Calculated properties

thallium calcium indium telluride (TlCa3InTe4) in P4/nmm | DFT (r2SCAN) | cell volume V (Z = 2) 582.8 Å³
BiSb2Te3 in P-3m1 | DFT (r2SCAN) | cell volume V 413.8 Å³ | number of atoms in the cell 12
magnesium scandium platinum silicide (MgScPtSi) in P6_3mc | DFT-PBEsol | cell volume V 138.3 Å³ | number of atoms in the cell 8
colquiriite-type LiCaCoF6 | DFT (r2SCAN) | cell volume V (Z = 2) 210.1 Å³